Calculated properties

r²SCAN gives SnTaO3 in C2 (at 300 K) a κL along a of 3.9 W/mK, a b-axis lattice thermal conductivity of 4.0 W/mK and a κ_lat (c axis) of 2.2 W/mK.